Computed values

CuAl5 [P4/mmm] by anisotropic Eliashberg theory in r2SCAN → r2SCAN superconducting critical temperature from the anisotropic Eliashberg equations with any spin–orbit coupling (SOC) correction applied 0.4 K
Hf3ZrO8 [P1] by HSE06 hybrid DFT → electronic contribution to the dielectric constant 4.49, index of refraction 2.12, linear birefringence 0.049, reflectance in the transparent region below the gap 0.129, high-frequency polarizability α∞ 17.2 Å³ per formula unit